Computed values

crystal; symmetry; method; remark; magnetic moment [μB per atom]
cubic perovskite RhSrO3; -; r2SCAN; -; 0.3
NiLi2N; P6/mmm; r2SCAN; -; 0.0
TlZrCo2; Fm-3m; r2SCAN; -; 0.0
Tl3Pd2NiY3; P-6; r2SCAN; -; 0.0
AlMg2Si3; P4/mmm; r2SCAN; -; 0.0
Rb2CrCl6; I4/mmm; r2SCAN+rVV10; -; 0.0
Mo4As2S11; P3; r2SCAN+rVV10; -; 0.0
Pt2BaP2; P4/mmm; r2SCAN; -; 0.0
CaS2C2N2; C2/c; r2SCAN+rVV10; -; 0.0
Al2FeTi; P4/mmm; r2SCAN; -; 0.0
Cr3Na2Si2O8; I4; r2SCAN+U; -; 0.3
Th3C2As; P-3m1; r2SCAN; -; 0.0
La2CrO6; C2/c; r2SCAN; -; 0.0
Te3Cl2; P21/c; r2SCAN+D4; -; 0.0
WTaLiO6; P4_2nm; r2SCAN; -; 0.0
SiO2; Ima2; r2SCAN0; -; 0.0
ThPbO3; P2_1/m; r2SCAN; -; 0.0
LiCoAs; P4/nmm; r2SCAN+rVV10; -; 0.0
RuZn3S8; R-3; r2SCAN; -; 0.0
InPdSr; Pnma; r2SCAN; -; 0.0
Ti2Pr2O5S2; I4/mmm; r2SCAN; 4f moments left out; 0.0
BaAgF4; I4/mcm; r2SCAN; -; 0.0
wollastonite-type CaGeO3; -; r2SCAN; -; 0.0
Al2LaSi2; P-3m1; r2SCAN; -; 0.0